At the HSE06 with spin-orbit coupling where it matters, at 300 K level, Ag1 Ga1 Te3 Zn1 (space group Cm) shows a density-of-states mass of the electrons in HSE06 of 0.11 mₑ.